## LaCu3O2(CO3) (C2/m)
r²SCAN+rVV10 results
unit cell volume: 533.2 Å³
number of atoms in the cell: 40

## GaVO4 (I-4)
r²SCAN results
cell volume: 233.6 Å³
number of formula units Z: 2

## rhombohedral Ni2CuSn4 (R-3m, No. 166)
r²SCAN results
volume of the unit cell (hexagonal axes): 391.4 Å³
number of formula units Z: 3

## rock-salt aluminum arsenide
SCAN results
unit cell volume: 145.0 Å³
number of formula units Z: 4

## NaCo3CrS5 (R3m)
r²SCAN results
unit cell volume (hexagonal axes, 60 atoms): 1076 Å³

## monoclinic Ga4AlSb2As3 (Cm, No. 8)
GGA-PBE results
volume of the unit cell: 523.7 Å³
number of atoms in the cell: 20

## zinc-blende MgSe (F-43m)
AFQMC results
unit-cell volume: 208.4 Å³
number of atoms in the cell: 8

## AlCl3 (C2/m)
r²SCAN+D3 results
unit cell volume (16 atoms): 354.9 Å³